Simulation summary

Crystal	Theory	Remark	Result
monolayer PdS2 on NiSi2(111)	r2SCAN+rVV10 with HSE06 band edges	the sheet didn't stay whole; this method failed a lab check: a barrier's change between two contacts, against spectra	E_c − E_F at the interface 0.805 eV; E_F − E_v at the interface 1.432 eV
PdCoO₂(0001)/B₄C(010) stack	r2SCAN+rVV10 with HSE06 band edges	this method failed a lab check: a barrier's change between two metals on one substrate	E_c − E_F at the interface 2.37 eV; E_F − E_v at the interface 1.41 eV
LaNi₂(100)/Y₂Si₂O₇(110) stack	r2SCAN+rVV10 with HSE06 band edges	this method failed a lab check: a barrier's change between two metals on one substrate	E_c − E_F at the interface 1.70 eV; E_F − E_v at the interface 4.92 eV
TaN/β-Ga₂O₃(010) interface	r2SCAN with HSE06 band edges	this method failed its lab check	E_c − E_F at the interface 0.32 eV; E_F − E_v at the interface 3.87 eV
YPt₂/diamond(001) interface	r2SCAN with HSE06 band edges	this method failed its lab check	E_c − E_F at the interface 4.10 eV; E_F − E_v at the interface 1.19 eV
WGe₂/Ge(111) interface	r2SCAN with HSE06 band edges	-	E_c − E_F at the interface 0.643 eV; E_F − E_v at the interface 0.00943 eV
a-Ta₀.₆Ga₀.₄O₂.₁/GaN	r2SCAN with hybrid band edges	a learned potential made the glass; this method failed a lab check: barrier for electrons	conduction band step from the semiconductor to the insulator 1.352 eV
R-3m MoB2(10-14) on R3m BaTiO3(11-20)	r2SCAN+rVV10 with HSE06 band edges	this method failed a lab check: a barrier's change between two metals on one substrate	E_c − E_F at the interface 0.22 eV; E_F − E_v at the interface 3.44 eV
1L-ZrS₂ supported on TaSe₂	r2SCAN+rVV10 with HSE06 band edges	this method failed a lab check: a barrier's change between two contacts, against spectra	E_c − E_F at the interface 0.544 eV; E_F − E_v at the interface 1.443 eV
Fm-3m YSe(100) on Fm-3m CrN(100)	r2SCAN+rVV10 with HSE06 band edges	this method failed a lab check: a barrier's change between two metals on one substrate	E_c − E_F at the interface 0.48 eV; E_F − E_v at the interface 1.13 eV
VNi₂Ga/c-BN(110) interface	r2SCAN with HSE06 band edges	this method failed its lab check	E_c − E_F at the interface 2.71 eV; E_F − E_v at the interface 3.07 eV
Hf₂Cu/AlP(110) interface	r2SCAN with HSE06 band edges	this method failed its lab check	E_c − E_F at the interface 0.48 eV; E_F − E_v at the interface 1.78 eV
Al(100)/K₂PtS₂(011) stack, coincidence cell 2	r2SCAN+rVV10 with HSE06 band edges	this method failed a lab check: a barrier's change between two metals on one substrate	E_c − E_F at the interface 0.842 eV; E_F − E_v at the interface 1.56 eV
a-Ga₀.₉Sn₀.₁O₁.₅₅/GaN	r2SCAN with hybrid band edges	a learned potential made the glass; this method failed a lab check: barrier for electrons	conduction band step from the semiconductor to the insulator 0.103 eV
ErAu/β-Ga₂O₃(001) interface	r2SCAN with HSE06 band edges	this method failed its lab check; 4f levels left out	E_c − E_F at the interface -0.13 eV; E_F − E_v at the interface 4.32 eV
ScB₂(101̄1)/CaS(100) stack	r2SCAN+rVV10 with HSE06 band edges	this method failed a lab check: a barrier's change between two metals on one substrate	E_c − E_F at the interface 0.27 eV; E_F − E_v at the interface 3.13 eV